Q: What does PET-OMAD-S (machine-learned potential) give for ordered In0.6Ga0.4N (C2/m)?
A: The unit cell volume is 227.3 Å³, the number of atoms in the cell is 20 and the volume per atom is 11.37 Å³.

Task: estimate the optB88-vdW result for Pb2ZrTiS6 (Amm2).
Answer: unit cell volume 496.9 Å³ and number of formula units Z 2

Task: estimate the GFN1-xTB (tight binding) result for Zr2Pt2SSe7 (P3m1) (remark: doubtful: it relaxed to a cell whose proportions differ from the given one's by over 8%).
Answer: unit cell volume (12 atoms) 248.7 Å³

Task: estimate the revPBE+D3 result for Ba4Ag3Ge20 (Pm-3n).
Answer: unit cell volume 1270 Å³, number of formula units Z 2 and volume per atom 23.51 Å³

Q: What does PBEsol give for MgSn2HgTe4 (P2/m)?
A: The unit cell volume (8 atoms) is 230.4 Å³ and the volume per atom is 28.80 Å³.

Task: estimate the PET-OMat-S (machine-learned potential) result for CaPdRuSi2 (F222).
Answer: unit cell volume 343.4 Å³ and number of atoms in the cell 20

Task: estimate the MACE-MPA-0+D3(BJ) (machine-learned potential) result for GaNbC2 (P6_3mc).
Answer: unit cell volume 106.0 Å³ and number of atoms in the cell 8

Task: estimate the WC result for rock salt niobium carbide (Fm-3m).
Answer: unit cell volume (8 atoms) 88.11 Å³ and volume per atom 11.01 Å³

Task: estimate the MACE-MPA-0 (machine-learned potential) result for D022 niobium trialuminide.
Answer: unit cell volume (8 atoms) 123.8 Å³

Q: What does PET-MAD-S 1.6 (machine-learned potential) give for cubic iron disulfide?
A: The unit cell volume is 157.5 Å³ and the number of atoms in the cell is 12.

Q: What does PBEsol give for Ge4Sn4Se3STe4 (Pm)?
A: The unit cell volume is 416.6 Å³ and the number of atoms in the cell is 16.

Task: estimate the r2SCAN result for SrMg2N2 (P-3m1).
Answer: unit cell volume 71.70 Å³ and number of formula units Z 1

Task: estimate the PBE result for USbO5 (Pmma).
Answer: unit cell volume 201.2 Å³ and number of atoms in the cell 14

Q: What does PET-OMAD-S (machine-learned potential) give for Ge3Sn (P3m1)?
A: The unit cell volume is 205.2 Å³ and the number of formula units Z is 2.

Q: What does PBE give for ordered Ge0.9Sn0.1 (Imm2)?
A: The unit cell volume (20 atoms) is 504.9 Å³ and the volume per atom is 25.24 Å³.

Q: What does MACE-MPA-0 (machine-learned potential) give for BaMgHfZrO6 (Pmmm)?
A: The unit cell volume is 143.6 Å³ and the number of atoms in the cell is 10.